DFT results

Rh2MnSi (Pnma) by DFT-r2SCAN => density 8.63 g/cm³, energy above competing phases 74 meV/atom, cohesive energy 5.36 eV/atom, states at Fermi level 0.42 per eV per atom
EuRh2In (Cmcm) by DFT-PBE => density 9.56 g/cm³, energy above competing phases 128 meV/atom, cohesive energy 4.30 eV/atom, states at Fermi level 1.54 per eV per atom